Computed values

Q: What does r2SCAN+rVV10 give for LiCe5Te8 (space group C2)?
A: The V_zz(Li) is 0.056 ×10²¹ V/m², the EFG asymmetry parameter η at the Li site is 0.62, the absolute value of eQV_zz/h at the lithium nucleus is 0.054 MHz and the highest Li NQR frequency is 0.029 MHz.

Q: What does r2SCAN+rVV10 give for La5Sb3Br (space group P63/mcm)?
A: The second-order elastic constant C11 is 124 GPa, the second-order elastic constant C12 is 45.2 GPa, the second-order elastic constant C13 is 33.4 GPa, the second-order elastic constant C33 is 102 GPa and the second-order elastic constant C44 is 35.6 GPa.

Q: What does DFT-r2SCAN give for AgAlSiO4 (space group R3c)?
A: The E_f is -2.47 eV atom⁻¹.

Task: estimate the DFT-r2SCAN result for MgNi₆Sn (space group P6̄m2, No. 187).
Answer: V_zz(Mg) -0.16 ×10²¹ V/m², EFG asymmetry parameter η at the Mg site 0.05, absolute value of eQV_zz/h at the magnesium nucleus 0.775 MHz, highest Mg NQR frequency 0.232 MHz, V_zz(Sn) 1.17 ×10²¹ V/m² and EFG asymmetry parameter η at the Sn site 0.74

Task: estimate the r2SCAN+rVV10 result for CuCd₄Zn₃Sn₈Sb₁₆ (space group I4̄, No. 82).
Answer: modulus of rigidity (G) 20 GPa and Young's modulus E 52 GPa

Q: What does DFT-r2SCAN give for Sc₆PoO₁₂ (space group R3̄, No. 148)?
A: The DOS effective mass m_d* of the conduction band is 4.3 m_e, the effective density of states at the conduction band edge at room temperature is 2.2e+20 per cm³, the gap to the next-higher conduction band is 2.59 eV, the hole mass is 2.9 m_e, the hole density-of-states effective mass is 3.4 m_e and the effective density of states in the valence band at room temperature is 1.6e+20 per cm³.

Q: What does DFT-r2SCAN give for Y₂RuPt (space group P4/mmm, No. 123)?
A: The L* is 78, the a* coordinate in CIELAB color space is -1, the yellowness (b*) is 9 and the colour coordinate C* (CIELAB) is 9.

Task: estimate the DFT-r2SCAN result for LaOsGe3 (space group I4mm).
Answer: mean interband ε″ (800–2500 nm) 21